Calculated properties

Task: estimate the r2SCAN result for BaGdO3 (R-3c).
Answer: number of 5p electrons per barium atom in filled states 5.9, E$_F$-referenced center of mass of the occupied Ba 5p partial DOS -10.74 eV, number of 5d electrons per gadolinium atom in filled states 1.4, E$_F$-referenced center of mass of the occupied Gd 5d partial DOS -2.25 eV, number of 4f electrons per gadolinium atom in filled states 7.0 and E$_F$-referenced center of mass of the occupied Gd 4f partial DOS -2.46 eV

Q: What does r2SCAN+rVV10 give for C$_4$H$_{18}$B$_{12}$ (C2/c, monoclinic)?
A: The number of 2p electrons per carbon atom in filled states is 3.2, the occupied C 2p band center relative to the valence band maximum is -4.40 eV, the number of 1s electrons per hydrogen atom in filled states is 0.9, the occupied H 1s band center relative to the valence band maximum is -3.07 eV, the number of 2p electrons per boron atom in filled states is 2.3 and the occupied B 2p band center relative to the valence band maximum is -3.38 eV.

Task: estimate the r2SCAN result for the Ti-Pt-Cu compound Ti$_2$PtCu$_3$ (Fddd, orthorhombic).
Answer: number of 3d electrons per titanium atom in filled states 3.0, E$_F$-referenced center of mass of the occupied Ti 3d partial DOS -2.19 eV, number of 5d electrons per platinum atom in filled states 8.9, E$_F$-referenced center of mass of the occupied Pt 5d partial DOS -4.31 eV, number of 3d electrons per copper atom in filled states 9.7 and E$_F$-referenced center of mass of the occupied Cu 3d partial DOS -3.44 eV

Q: What does r2SCAN give for the Pd-Pt-Al compound Pd$_8$PtAl$_2$ (C2/m, monoclinic)?
A: The number of 4d electrons per palladium atom in filled states is 9.3, the E$_F$-referenced center of mass of the occupied Pd 4d partial DOS is -2.74 eV, the number of 5d electrons per platinum atom in filled states is 9.0, the E$_F$-referenced center of mass of the occupied Pt 5d partial DOS is -3.27 eV, the number of 3p electrons per aluminum atom in filled states is 2.0 and the E$_F$-referenced center of mass of the occupied Al 3p partial DOS is -4.03 eV.